First-principles data

With PET-OMAD-S (machine-learned potential), we obtain for double perovskite barium zinc tungstate a volume of the unit cell (Z = 4) of 530.9 Å³ and a volume per atom of 13.27 Å³.

Calculations on Al5Cu2Ag2Ni [Cm, no. 8] with HSE06 yield a cell volume of 301.9 Å³, a number of atoms in the cell of 20 and a volume per atom of 15.10 Å³.

With r2SCAN, we obtain for FeSeS [P21/c, no. 14] a volume of the conventional unit cell (12 atoms) of 179.3 Å³ and a volume per atom of 14.94 Å³.

With PET-MAD-S 1.6 (machine-learned potential), we obtain for Ga2Au [I4/mcm, no. 140] (remark: doubtful: it relaxed to a cell whose proportions differ from the given one's by over 8%) a unit cell volume of 213.8 Å³, a number of atoms in the cell of 12 and a volume per atom of 17.82 Å³.